Calculated properties

Zr3AuS [Cmcm] by r2SCAN → shear modulus μ 44.8 GPa, E-modulus 121 GPa, Poisson ratio 0.35, D_calc 8.28 g/cm3, K 133 GPa, universal anisotropic index 1.1
CuCrSe2 [R3m] by r2SCAN → B0 83 GPa
SrZnPdGe2 [I-4m2], at the lattice parameters of SrMgPdGe2 by PBEsol → electronic DOS in a window of about ±0.2 eV centered on the Fermi energy 0.383 states/eV per atom, orientationally averaged unscreened plasma frequency 4.663 eV, ħω_p,ab 4.611 eV, Drude plasma energy ħω_p along the c axis 4.764 eV, orientation-averaged ρλ product 16.32 10⁻¹⁶ Ω m², ρλ figure of merit for basal-plane transport 16.91 10⁻¹⁶ Ω m²
a-Ta–O (28.6 at.% Ta and 71.4 at.% O), interstitial iron by HSE06 (remark: this method missed its lab check; a learned potential made the glass) → standard deviation of the site distribution of vertical levels for the +3 to +2 transition, referenced to the valence band top 0.16 eV, standard deviation of the site distribution of vertical levels for the +2 to +3 transition, referenced to the valence band top 0.18 eV, standard deviation of the site distribution of vertical levels for the +1 to +2 transition, referenced to the valence band top 0.24 eV